Calculated properties

CaPdSb [P-6m2] | r²SCAN | average Ca Bader charge 1.42 e | average Pd Bader charge -0.81 e | average Sb Bader charge -0.61 e
WCr2Rh9 [R3m] | r²SCAN | average W Bader charge 1.10 e | average Cr Bader charge 1.02 e | average Rh Bader charge -0.35 e
Sr3CoTaO7 [Aea2] | r²SCAN+U | average Sr Bader charge 1.61 e | average Co Bader charge 1.67 e | average Ta Bader charge 2.99 e | average O Bader charge -1.35 e
La6CoGa2 [P-62m] | r²SCAN | average La Bader charge 0.78 e | average Co Bader charge -1.57 e | average Ga Bader charge -1.54 e
BaNi5Ga3 [Cmcm] | r²SCAN | average Ba Bader charge 1.22 e | average Ni Bader charge -0.30 e | average Ga Bader charge 0.09 e
Pd7SnGe2 [I4/mmm] | r²SCAN | average Pd Bader charge -0.26 e | average Sn Bader charge 0.81 e | average Ge Bader charge 0.50 e
Sc2Co3Ru [R-3m] | r²SCAN | average Sc Bader charge 1.50 e | average Co Bader charge -0.58 e | average Ru Bader charge -1.26 e
RbZn4SbO7 [P63mc] | r²SCAN | average Rb Bader charge 0.85 e | average Zn Bader charge 1.30 e | average Sb Bader charge 3.05 e | average O Bader charge -1.30 e